Simulation summary

compound; symmetry; method; remark; result
RbAgAu₂Se₂; C2/m, monoclinic; PBEsol; -; "volume of the conventional unit cell (Z = 2) 342.8 Å³; volume per atom 28.57 Å³"
Cs₂MgI₃Cl; Immm, orthorhombic; PBEsol+D3(BJ); -; "volume of the conventional unit cell 531.2 Å³; number of formula units Z 2; volume per atom 37.95 Å³"
BaSnO2; R3m; PBE; doubtful; volume of the conventional unit cell (hexagonal axes, Z = 3) 262.2 Å³
PbBeS₂; P6̄m2, hexagonal; rVV10; -; "volume of the conventional unit cell 202.0 Å³; number of formula units Z 2"
Ni₂TiO₅; P1, triclinic; r2SCAN+U; -; "volume of the conventional unit cell (Z = 2) 156.8 Å³; volume per atom 9.800 Å³"
Rb₂MgCrF₆; P4/mmm, tetragonal; r2SCAN+U; -; "volume of the conventional unit cell 142.3 Å³; number of atoms in the cell 10"
ordered CdS₀.₅Se₀.₂₅Te₀.₂₅; Cm, monoclinic; PET-OMat-S (machine-learned potential); -; "volume of the conventional unit cell 471.6 Å³; number of atoms in the cell 16"
SiO₂; C2, monoclinic; BKS (force field); -; "volume of the conventional unit cell 423.4 Å³; number of atoms in the cell 24; volume per atom 17.64 Å³"
Th₃OsGa₂Al₃; P6̄2m, hexagonal; r²SCAN; -; volume of the conventional unit cell (9 atoms) 196.5 Å³
B2 ScAl; Pm3̄m, cubic; HSE06; -; volume of the conventional unit cell (2 atoms) 38.21 Å³
Al₃PN₄; P3m1, trigonal; PET-MAD-S 1.6 (machine-learned potential); -; "volume of the conventional unit cell 168.8 Å³; number of formula units Z 2; volume per atom 10.55 Å³"
AlSF; P3m1; PET-MAD-S 1.6+D3(BJ) (machine-learned potential); -; volume of the conventional unit cell (3 atoms) 56.09 Å³
ScRu4Ga3; Pmmm; r²SCAN; -; "volume of the conventional unit cell (8 atoms) 113.2 Å³; volume per atom 14.15 Å³"
ZrV₄W; F4̄3m, cubic; HSE06; -; "volume of the conventional unit cell 359.0 Å³; number of atoms in the cell 24"
PdB26N27; P1; r2SCAN+rVV10; -; volume of the conventional unit cell (54 atoms) 486.5 Å³
CaInSnH; P3m1; PBEsol; -; volume of the conventional unit cell (Z = 1) 88.45 Å³